Simulation summary

| Crystal | Symmetry | Theory | Result |
|---|---|---|---|
| monoclinic Tm5V2O12 | C2/m, No. 12 | r2SCAN+U | V–O nearest-neighbor distance 1.83 Å; Tm–O nearest-neighbor distance 2.23 Å |
| triclinic C14H17ClN2O3 | P-1, No. 2 | r2SCAN+rVV10 | C–Cl nearest-neighbor distance 1.78 Å |
| orthorhombic YMnInS3 | Cmcm, No. 63 | r²SCAN | Mn–S nearest-neighbor distance 2.35 Å; Y–S nearest-neighbor distance 2.74 Å; In–S nearest-neighbor distance 3.27 Å |
| BaRhCu2 | R3m | r²SCAN | Rh–Cu nearest-neighbor distance 2.50 Å; shortest Cu–Cu distance 2.51 Å; Ba–Rh nearest-neighbor distance 2.94 Å |
| melilite-type Sr2MgSi2O7 | - | r²SCAN | Si–O nearest-neighbor distance 1.60 Å; Mg–O nearest-neighbor distance 1.94 Å; Sr–O nearest-neighbor distance 2.55 Å |
| CaPd3Bi3 | C2/m | r²SCAN | Pd–Bi nearest-neighbor distance 2.78 Å; Ca–Pd nearest-neighbor distance 2.83 Å |
| cubic MgTaRuIr | F-43m, No. 216 | r²SCAN | Mg–Ir nearest-neighbor distance 2.70 Å; Mg–Ru nearest-neighbor distance 2.70 Å; Ta–Ru nearest-neighbor distance 2.70 Å |
| monoclinic Ba5CaGa4 | C2/m, No. 12 | r²SCAN | shortest Ga–Ga distance 2.76 Å; Ca–Ga nearest-neighbor distance 3.04 Å; Ba–Ga nearest-neighbor distance 3.35 Å |
| CeYbSi2O7 | C2 | r2SCAN+U | Si–O nearest-neighbor distance 1.62 Å; Yb–O nearest-neighbor distance 2.25 Å; Ce–O nearest-neighbor distance 2.32 Å |
| triclinic KInAs2O7 | P-1, No. 2 | r²SCAN | As–O nearest-neighbor distance 1.66 Å; In–O nearest-neighbor distance 2.11 Å; K–O nearest-neighbor distance 2.69 Å |
| tetragonal BaRhSnGe | P4/nmm, No. 129 | r²SCAN | Rh–Ge nearest-neighbor distance 2.45 Å; shortest Sn–Sn distance 2.98 Å; Ba–Ge nearest-neighbor distance 3.44 Å |
| Pd2In | C2/m | r²SCAN | Pd–In nearest-neighbor distance 2.73 Å; shortest Pd–Pd distance 2.80 Å |
| trigonal AgIrTeO6 | P-31c, No. 163 | r²SCAN | Te–O nearest-neighbor distance 1.96 Å; Ir–O nearest-neighbor distance 1.97 Å; Ag–O nearest-neighbor distance 2.39 Å |
| CoNi2InN | P4/mmm | r²SCAN | Co–N nearest-neighbor distance 1.88 Å; Ni–N nearest-neighbor distance 1.94 Å; Ni–In nearest-neighbor distance 2.70 Å |
| trigonal Ba3Fe2InO8 | P-3m1, No. 164 | r2SCAN+U | Fe–O nearest-neighbor distance 1.76 Å; In–O nearest-neighbor distance 2.15 Å; Ba–O nearest-neighbor distance 2.44 Å |
| tetragonal NpI4Cl | I4/m, No. 87 | r2SCAN+rVV10 | Np–Cl nearest-neighbor distance 2.68 Å; Np–I nearest-neighbor distance 2.88 Å |
| cubic YB6 | Pm-3m, No. 221 | r²SCAN | shortest B–B distance 1.63 Å; Y–B nearest-neighbor distance 3.00 Å |
| cubic Ni3Ir | Pm-3m, No. 221 | r²SCAN | Ni–Ir nearest-neighbor distance 2.54 Å; shortest Ni–Ni distance 2.54 Å |
| CaPt5P | P4/mmm | r²SCAN | Pt–P nearest-neighbor distance 2.44 Å; Ca–Pt nearest-neighbor distance 2.81 Å |
| monoclinic B4H10 | P2_1/c, No. 14 | r2SCAN+rVV10 | B–H nearest-neighbor distance 1.18 Å |
| orthorhombic Ba4GeSiS8 | Pmc2_1, No. 26 | r2SCAN+rVV10 | Si–S nearest-neighbor distance 2.11 Å; Ge–S nearest-neighbor distance 2.18 Å; Ba–S nearest-neighbor distance 3.10 Å |
| orthorhombic Sr2Au4In3 | Cmce, No. 64 | r²SCAN | Au–In nearest-neighbor distance 2.74 Å; Sr–Au nearest-neighbor distance 3.32 Å |
| monoclinic C10H13ClN4O | Cc, No. 9 | r2SCAN+rVV10 | H–N nearest-neighbor distance 1.02 Å; C–H nearest-neighbor distance 1.09 Å; C–O nearest-neighbor distance 1.24 Å; C–N nearest-neighbor distance 1.30 Å; shortest C–C distance 1.41 Å; C–Cl nearest-neighbor distance 1.75 Å |
| CaCu4Sb2 | R-3m | r²SCAN | shortest Cu–Cu distance 2.57 Å; Cu–Sb nearest-neighbor distance 2.60 Å; Ca–Sb nearest-neighbor distance 3.17 Å |